DFT results

Compound & Symmetry & Functional & Distance to the next valence band [eV] \\
\hline
As4 Cd3 Cs2 Si1 & #21 & r2SCAN+rVV10 & 0.02 \\
Cl12 Lu1 Rb4 Sb1 & #123 & r2SCAN+rVV10 & 0.01 \\
Ce4HfO10 & R-3m & r2SCAN & 0.27 \\
O5 Sc2 Sr2 & #123 & r2SCAN & 0.13 \\